Zr5Al3N in P63/mcm | r²SCAN | average phonon frequency of the Zr atoms 158 1/cm | average phonon frequency of the Al atoms 260 1/cm | average phonon frequency of the N atoms 430 1/cm
Ba2SrUO6 in P21/c | r²SCAN | average phonon frequency of the Ba atoms 94 1/cm | average phonon frequency of the Sr atoms 154 1/cm | average phonon frequency of the U atoms 168 1/cm | average phonon frequency of the O atoms 334 1/cm
Ba3Sc2F12 in P4/mbm | r²SCAN | average phonon frequency of the Ba atoms 101 1/cm | average phonon frequency of the Sc atoms 306 1/cm | average phonon frequency of the F atoms 271 1/cm
KAlSiS4 in I-4 | r2SCAN+rVV10 | average phonon frequency of the K atoms 129 1/cm | average phonon frequency of the Al atoms 330 1/cm | average phonon frequency of the Si atoms 383 1/cm | average phonon frequency of the S atoms 245 1/cm
Ti6Al2C in Fm-3m, No. 225 | r²SCAN | average phonon frequency of the Ti atoms 194 1/cm | average phonon frequency of the Al atoms 254 1/cm | average phonon frequency of the C atoms 540 1/cm
Sr3Al2O6 in I4/mmm, No. 139 | r²SCAN | average phonon frequency of the Sr atoms 158 1/cm | average phonon frequency of the Al atoms 424 1/cm | average phonon frequency of the O atoms 413 1/cm
ScIn2VO6 in R3, No. 146 | r2SCAN+U | average phonon frequency of the Sc atoms 282 1/cm | average phonon frequency of the In atoms 167 1/cm | average phonon frequency of the V atoms 287 1/cm | average phonon frequency of the O atoms 418 1/cm
TlCuZrS3 in Cmcm, No. 63 | r²SCAN | average phonon frequency of the Tl atoms 38 1/cm | average phonon frequency of the Cu atoms 128 1/cm | average phonon frequency of the Zr atoms 146 1/cm | average phonon frequency of the S atoms 242 1/cm
monoclinic wolframite-type CuWO4 | r²SCAN | average phonon frequency of the Cu atoms 198 1/cm | average phonon frequency of the W atoms 191 1/cm | average phonon frequency of the O atoms 477 1/cm
GaAsSeS3 in P1 | r2SCAN+rVV10 | average phonon frequency of the Ga atoms 177 1/cm | average phonon frequency of the As atoms 220 1/cm | average phonon frequency of the Se atoms 141 1/cm | average phonon frequency of the S atoms 242 1/cm
Sr2GaGeN in P21/m | r²SCAN | first moment of the normalized phonon density of states 187 1/cm | Debye temperature from the first moment of the phonon density of states 359 K | largest phonon band gap 261 1/cm | zero-point energy correction 34.8 meV per atom | specific isochoric heat capacity c_v at T = 298 K 0.344 J/g·K
CuSbS3 in R-3, No. 148 | r2SCAN+rVV10 | average phonon frequency of the Cu atoms 143 1/cm | average phonon frequency of the Sb atoms 145 1/cm | average phonon frequency of the S atoms 256 1/cm
Sr2ZrSnO6 in P2_1/c, No. 14 | r²SCAN | average phonon frequency of the Sr atoms 129 1/cm | average phonon frequency of the Zr atoms 240 1/cm | average phonon frequency of the Sn atoms 223 1/cm | average phonon frequency of the O atoms 396 1/cm
Cu15Si4 in I-43d, No. 220 | r²SCAN | average phonon frequency of the Cu atoms 160 1/cm | average phonon frequency of the Si atoms 284 1/cm
Dy6FeTe2 in P-62m, No. 189 | r2SCAN+rVV10 | average phonon frequency of the Dy atoms 90 1/cm | average phonon frequency of the Fe atoms 147 1/cm | average phonon frequency of the Te atoms 107 1/cm
Co2C in Pnnm, No. 58 | r²SCAN | average phonon frequency of the Co atoms 232 1/cm | average phonon frequency of the C atoms 588 1/cm
Mg2GaTaN4 in Pmn2_1, No. 31 | r²SCAN | average phonon frequency of the Mg atoms 329 1/cm | average phonon frequency of the Ga atoms 223 1/cm | average phonon frequency of the Ta atoms 187 1/cm | average phonon frequency of the N atoms 557 1/cm
delafossite SmCuO2 | r²SCAN | average phonon frequency of the Sm atoms 129 1/cm | average phonon frequency of the Cu atoms 160 1/cm | average phonon frequency of the O atoms 425 1/cm
LiGdCl4 in I4_1/a, No. 88 | r²SCAN | average phonon frequency of the Li atoms 296 1/cm | average phonon frequency of the Gd atoms 101 1/cm | average phonon frequency of the Cl atoms 165 1/cm
AgCuZnSnTe4 in I-4, No. 82 | r2SCAN+rVV10 | first moment of the normalized phonon density of states 115 1/cm | Debye temperature from the first moment of the phonon density of states 220 K | zero-point energy correction 21.4 meV per atom | specific isochoric heat capacity c_v at T = 298 K 0.223 J/g·K
BaNd2O4 in Pnma, No. 62 | r²SCAN | average phonon frequency of the Ba atoms 102 1/cm | average phonon frequency of the Nd atoms 140 1/cm | average phonon frequency of the O atoms 333 1/cm
Sr2MnAsO6 in I4/m, No. 87 | r2SCAN+U | average phonon frequency of the Sr atoms 144 1/cm | average phonon frequency of the Mn atoms 273 1/cm | average phonon frequency of the As atoms 293 1/cm | average phonon frequency of the O atoms 405 1/cm
K2PtCl6-type Rb2TiCl6 | r2SCAN+rVV10 | average phonon frequency of the Rb atoms 65 1/cm | average phonon frequency of the Ti atoms 244 1/cm | average phonon frequency of the Cl atoms 167 1/cm
cubic spinel CdCr2O4 | r2SCAN+U | average phonon frequency of the Cd atoms 140 1/cm | average phonon frequency of the Cr atoms 319 1/cm | average phonon frequency of the O atoms 480 1/cm
orthorhombic LaFeO3 in Pnma | r2SCAN+U | average phonon frequency of the La atoms 127 1/cm | average phonon frequency of the Fe atoms 258 1/cm | average phonon frequency of the O atoms 381 1/cm
Mn2Mo3O8 in P6_3mc, No. 186 | r2SCAN+U | average phonon frequency of the Mn atoms 199 1/cm | average phonon frequency of the Mo atoms 275 1/cm | average phonon frequency of the O atoms 465 1/cm
TiRuRhAl in F-43m, No. 216 | r²SCAN | average phonon frequency of the Ti atoms 260 1/cm | average phonon frequency of the Ru atoms 195 1/cm | average phonon frequency of the Rh atoms 184 1/cm | average phonon frequency of the Al atoms 311 1/cm
Ho6WO12 in R-3, No. 148 | r²SCAN | average phonon frequency of the Ho atoms 142 1/cm | average phonon frequency of the W atoms 186 1/cm | average phonon frequency of the O atoms 434 1/cm
tetragonal Fe3B in I-4, No. 82 | r²SCAN | average phonon frequency of the Fe atoms 225 1/cm | average phonon frequency of the B atoms 468 1/cm
AuOF in R-3, No. 148 | r²SCAN | average phonon frequency of the Au atoms 154 1/cm | average phonon frequency of the O atoms 537 1/cm | average phonon frequency of the F atoms 282 1/cm
ScPO4 in P63mc | r²SCAN | average phonon frequency of the Sc atoms 329 1/cm | average phonon frequency of the P atoms 657 1/cm | average phonon frequency of the O atoms 471 1/cm
Y2ZnO4 in C2/m | r²SCAN | average phonon frequency of the Y atoms 198 1/cm | average phonon frequency of the Zn atoms 169 1/cm | average phonon frequency of the O atoms 409 1/cm